Calculated properties

| formula | symmetry | case | method | remark | mean in-plane stress, positive in tension [GPa] |
|---|---|---|---|---|---|
| F6 Ni1 Sr1 | R-3m, #166 | -4.5% (11-20) biaxial strain | PBEsol | - | -7.193 |
| Fe3 Mn2 Ni2 | I4mm, #107 | -1% (110) biaxial strain | PBEsol | doubtful | -2.978 |